Computed values

With r2SCAN, we obtain for half-Heusler NiMnSb a ΔHf of -0.38 eV per atom.
Calculations on ordered Sn₁.₅Ge₁.₅Pb₂ (R3m, rhombohedral) with HSE06 yield a ΔHf of 0.20 eV per atom.
With r2SCAN, we obtain for Ag3SbI2F6 (C2/m) an effective hole mass along a direction tilted 2° from the normal to the a–b plane of 0.78 m_e, a hole eff. mass (b direction) of 1.0 m_e and a hole effective mass mh* at 2° from [100] of 2.7 m_e.
With r2SCAN, we obtain for LaNbNi2Sn2 (Pmn21) an energy spacing of the two uppermost valence bands of 0.06 eV.